First-principles data

trigonal Cs$_3$SrGe$_2$Cl$_9$ in P$\bar{3}$m1
functional: r²SCAN+rVV10
V$_{zz}$ at the Sr nucleus: -0.26 ×10²¹ V/m²
Sr quadrupolar asymmetry parameter η$_Q$: 0.00
unsigned quadrupole coupling constant (QCC) of Sr: 1.93 MHz
position of the highest-frequency peak in the strontium NQR spectrum: 0.322 MHz
V$_{zz}$ at the Ge nucleus: 0.083 ×10²¹ V/m²
Ge quadrupolar asymmetry parameter η$_Q$: 0.00